DFT results

Crystal  Symmetry  Theory  Result
Zn2AlBiO6  #146  r2SCAN  volume of the unit cell (hexagonal axes, 30 atoms) 321.4 Å³
Fe35Ga2Al7Si26  #148  r2SCAN  volume of the unit cell (hexagonal axes) 2186 Å³; number of formula units Z 3